DFT results

r2SCAN+rVV10 predicts that monoclinic InSbS3 (#12) has a band gap pressure coefficient of -49.7 meV/GPa, a theoretical ∂Eg/∂(ln V) of 1.54 eV, a theoretical hydrostatic deformation potential of the lowest direct gap (dE/d ln V) of 0.33 eV and a K of 31.1 GPa.
r2SCAN+rVV10 gives monoclinic CaZnTe2O6 (#15) a band gap pressure coefficient of -202 meV/GPa, a theoretical ∂Eg/∂(ln V) of 4.91 eV, a theoretical hydrostatic deformation potential of the lowest direct gap (dE/d ln V) of 4.74 eV and a K of 24.3 GPa.
r2SCAN+U gives double perovskite MnCoSm2O6 (remark: 4f levels left out; 4f moments left out) a band gap pressure coefficient of 4.3 meV/GPa, a theoretical ∂Eg/∂(ln V) of -0.79 eV, a volume scaling exponent of the magnetic moment of 0.22 and a K of 183 GPa.
r2SCAN+U predicts that BiNi2BP2O10 (P21/m) has a band gap pressure coefficient of 12.1 meV/GPa, a theoretical ∂Eg/∂(ln V) of -1.46 eV, a theoretical hydrostatic deformation potential of the lowest direct gap (dE/d ln V) of -1.58 eV, a volume scaling exponent of the magnetic moment of 0.00 and a K of 121 GPa.
r²SCAN gives cubic SnZr3O8 (#215) a band gap pressure coefficient of 20.9 meV/GPa, a theoretical ∂Eg/∂(ln V) of -4.75 eV, a theoretical hydrostatic deformation potential of the lowest direct gap (dE/d ln V) of -5.21 eV and a K of 228 GPa.
r2SCAN+U gives spinel CdCr2O4 (Fd-3m) a band gap pressure coefficient of 8.4 meV/GPa, a theoretical ∂Eg/∂(ln V) of -1.56 eV, a theoretical hydrostatic deformation potential of the lowest direct gap (dE/d ln V) of -1.35 eV, a volume scaling exponent of the magnetic moment of 0.20 and a K of 186 GPa.
r²SCAN gives trigonal RuSrTeO6 (#149) a band gap pressure coefficient of -5.0 meV/GPa, a theoretical ∂Eg/∂(ln V) of 0.46 eV, a theoretical hydrostatic deformation potential of the lowest direct gap (dE/d ln V) of 0.46 eV, a volume scaling exponent of the magnetic moment of 0.06 and a K of 91.7 GPa.
r2SCAN+rVV10 gives PdSe2O5 (C2/c) a band gap pressure coefficient of -39.4 meV/GPa, a theoretical ∂Eg/∂(ln V) of 1.10 eV, a theoretical hydrostatic deformation potential of the lowest direct gap (dE/d ln V) of 1.09 eV and a K of 27.9 GPa.
r2SCAN+rVV10 gives Cs3RuO3 (Cmcm) a band gap pressure coefficient of -2.7 meV/GPa, a theoretical ∂Eg/∂(ln V) of 0.09 eV, a theoretical hydrostatic deformation potential of the lowest direct gap (dE/d ln V) of 0.07 eV, a volume scaling exponent of the magnetic moment of 0.09 and a K of 31.7 GPa.
r²SCAN gives monoclinic Mo2LaSbO9 (#15) a band gap pressure coefficient of -35.0 meV/GPa, a theoretical ∂Eg/∂(ln V) of 1.45 eV, a theoretical hydrostatic deformation potential of the lowest direct gap (dE/d ln V) of 1.37 eV and a K of 41.4 GPa.
r2SCAN+rVV10 gives orthorhombic SnAg2Se3 (#43) a band gap pressure coefficient of 2.4 meV/GPa, a theoretical ∂Eg/∂(ln V) of -0.10 eV and a K of 39.7 GPa.
r2SCAN+U gives monoclinic CoSrAs2O7 (#14) a band gap pressure coefficient of 8.4 meV/GPa, a theoretical ∂Eg/∂(ln V) of -0.50 eV, a theoretical hydrostatic deformation potential of the lowest direct gap (dE/d ln V) of -0.50 eV, a volume scaling exponent of the magnetic moment of -0.01 and a K of 60.1 GPa.
r²SCAN gives KCaF3 (Pm-3m) a band gap pressure coefficient of 88.4 meV/GPa, a theoretical ∂Eg/∂(ln V) of -4.84 eV, a theoretical hydrostatic deformation potential of the lowest direct gap (dE/d ln V) of -4.21 eV and a K of 54.8 GPa.
r2SCAN+U gives monoclinic V3Sr2O9 (#14) a band gap pressure coefficient of -26.0 meV/GPa, a theoretical ∂Eg/∂(ln V) of 2.26 eV, a theoretical hydrostatic deformation potential of the lowest direct gap (dE/d ln V) of 2.26 eV, a volume scaling exponent of the magnetic moment of 0.23 and a K of 86.9 GPa.
r2SCAN+rVV10 gives AgInP2Se6 (P-31c) a band gap pressure coefficient of -3.7 meV/GPa, a theoretical ∂Eg/∂(ln V) of 0.09 eV, a theoretical hydrostatic deformation potential of the lowest direct gap (dE/d ln V) of 0.55 eV and a K of 24.7 GPa.
r2SCAN+rVV10 gives monoclinic C10H8I2N2O2Pb (#15) a band gap pressure coefficient of 34.1 meV/GPa, a theoretical ∂Eg/∂(ln V) of -0.43 eV, a theoretical hydrostatic deformation potential of the lowest direct gap (dE/d ln V) of -0.43 eV and a K of 12.6 GPa.